When Li on Ca's site in CaPbF6 (Fm-3m) is calculated with r²SCAN with HSE06 band edges (remark: further charges may be stable), the zero-phonon line (ZPL) for electron capture at q = 0 is 3.25 eV, the relaxation energy for electron capture in charge state 0 is 2.02 eV, the average phonon energy for electron capture in charge state 0 is 37 meV, the lower limit of the Huang-Rhys parameter for electron capture at q = 0 is 54.2, the classical energy barrier to non-radiative electron capture by the defect in charge state 0 is 0.19 eV and the luminescence band maximum for radiative capture of an electron by the defect with charge 0 is 1.23 eV.
We ran r²SCAN with HSE06 band edges on a P-site vacancy (V(P)) in orthorhombic K2LiAlP2 (Ibam, #72) and found that its zero-phonon line energy E_ZPL for capture of a hole by the defect with charge 0 is 1.85 eV, its lattice reorganization energy λ (h⁺ capture, initial q = 0) is 0.29 eV, its average phonon energy for hole capture in charge state 0 is 30 meV, its HR factor S, lower limit (h⁺ capture, charge state 0) is 9.6, its classical barrier ΔEb for non-radiative hole capture in the 0 charge state is 2.13 eV and its PL peak position for radiative hole capture by the 0 charge state is 1.56 eV.
We ran r²SCAN with HSE06 band edges on interstitial N (N(i)) in orthorhombic ordered In0.5Al0.5N (Pmc21, #26) (remark: further charges may be stable) and found that its zero-phonon line energy E_ZPL for capture of a hole by the defect with charge 0 is 1.84 eV, its lattice reorganization energy λ (h⁺ capture, initial q = 0) is 0.91 eV, its PL peak position for radiative hole capture by the 0 charge state is 0.92 eV and its FWHM at room temperature of the luminescence from hole capture by a centre of charge 0 is 0.69 eV.
We ran r²SCAN with HSE06 band edges on interstitial Si (Si(i)) in tetragonal Hf3SiO8 (I-42m, #121) and found that its zero-phonon line energy E_ZPL for capture of a hole by the defect with charge -1 is 4.57 eV, its lattice reorganization energy λ (h⁺ capture, initial q = -1) is 1.22 eV, its average phonon energy for hole capture in charge state -1 is 52 meV, its HR factor S, lower limit (h⁺ capture, charge state -1) is 23.2, its classical barrier ΔEb for non-radiative hole capture in the -1 charge state is 2.31 eV and its PL peak position for radiative hole capture by the -1 charge state is 3.35 eV.
When an As dopant on a Se site (As(Se)) in orthorhombic BaB2Se6 (Cmce, #64) (Wyckoff site 16g, x = 0.21, y = 0.19, z = 0.59) is calculated with r²SCAN with HSE06 band edges, the zero-phonon line (ZPL) for electron capture at q = 0 is 1.56 eV, the relaxation energy for electron capture in charge state 0 is 0.57 eV, the average phonon energy for electron capture in charge state 0 is 26 meV, the classical energy barrier to non-radiative electron capture by the defect in charge state 0 is 0.42 eV, the luminescence band maximum for radiative capture of an electron by the defect with charge 0 is 0.98 eV and the FWHM at room temperature of the luminescence from electron capture by a centre of charge 0 is 0.42 eV.
We ran r²SCAN with HSE06 band edges on a Mn dopant on a Cu site (Mn(Cu)) in tetragonal La2Cu2O2TeS (P4mm, #99) and found that its zero-phonon line energy E_ZPL for capture of a hole by the defect with charge 0 is 1.59 eV, its lattice reorganization energy λ (h⁺ capture, initial q = 0) is 0.31 eV, its average phonon energy for hole capture in charge state 0 is 27 meV and its PL peak position for radiative hole capture by the 0 charge state is 1.28 eV.
When interstitial Se (Se(i)) in high-temperature GeSe2 is calculated with r²SCAN+rVV10 with HSE06 band edges (remark: further charges may be stable), the zero-phonon line (ZPL) for electron capture at q = +2 is 2.16 eV, the relaxation energy for electron capture in charge state +2 is 0.77 eV, the luminescence band maximum for radiative capture of an electron by the defect with charge +2 is 1.39 eV and the FWHM at room temperature of the luminescence from electron capture by a centre of charge +2 is 0.47 eV.
We ran r²SCAN with HSE06 band edges on a N dopant on an O site (N(O)) in double perovskite Ca3WO6 (Wyckoff position 4e at (0.26, 0.73, 0.43)) and found that its zero-phonon line (ZPL) for electron capture at q = 0 is 2.78 eV, its relaxation energy for electron capture in charge state 0 is 1.55 eV, its average phonon energy for electron capture in charge state 0 is 52 meV, its lower limit of the Huang-Rhys parameter for electron capture at q = 0 is 29.7, its classical energy barrier to non-radiative electron capture by the defect in charge state 0 is 0.25 eV and its luminescence band maximum for radiative capture of an electron by the defect with charge 0 is 1.23 eV.
When P on W's site in 2H-WSe2 (P63/mmc) is calculated with DFT-HSE06, the zero-phonon line (ZPL) for electron capture at q = 0 is 0.99 eV, the relaxation energy for electron capture in charge state 0 is 0.04 eV, the luminescence band maximum for radiative capture of an electron by the defect with charge 0 is 0.95 eV and the FWHM at room temperature of the luminescence from electron capture by a centre of charge 0 is 0.11 eV.
When S on In's site in Bi3In5S12 (C2/m) (site 2a at 0 0 0) is calculated with r²SCAN with HSE06 band edges, the zero-phonon line (ZPL) for electron capture at q = 0 is 1.31 eV, the relaxation energy for electron capture in charge state 0 is 0.29 eV, the average phonon energy for electron capture in charge state 0 is 28 meV, the lower limit of the Huang-Rhys parameter for electron capture at q = 0 is 10.5, the classical energy barrier to non-radiative electron capture by the defect in charge state 0 is 0.88 eV and the luminescence band maximum for radiative capture of an electron by the defect with charge 0 is 1.02 eV.
We ran r²SCAN with HSE06 band edges on a Mg dopant on an Al site (Mg(Al)) in tetragonal AlVO4 (I-4, #82) (remark: further charges may be stable) and found that its zero-phonon line (ZPL) for electron capture at q = 0 is 3.27 eV, its relaxation energy for electron capture in charge state 0 is 0.94 eV, its average phonon energy for electron capture in charge state 0 is 89 meV, its classical energy barrier to non-radiative electron capture by the defect in charge state 0 is 1.43 eV, its luminescence band maximum for radiative capture of an electron by the defect with charge 0 is 2.32 eV and its FWHM at room temperature of the luminescence from electron capture by a centre of charge 0 is 0.70 eV.
When an O-site vacancy (v(O)) in orthorhombic ZnV2O6 (Pbcn, #60) (Wyckoff position 8d at (0.08, 0.12, 0.6)) is calculated with r²SCAN with HSE06 band edges (remark: further charges may be stable), the zero-phonon line energy E_ZPL for capture of a hole by the defect with charge +1 is 2.68 eV, the lattice reorganization energy λ (h⁺ capture, initial q = +1) is 0.73 eV, the average phonon energy for hole capture in charge state +1 is 73 meV, the HR factor S, lower limit (h⁺ capture, charge state +1) is 10.1, the classical barrier ΔEb for non-radiative hole capture in the +1 charge state is 1.28 eV and the PL peak position for radiative hole capture by the +1 charge state is 1.94 eV.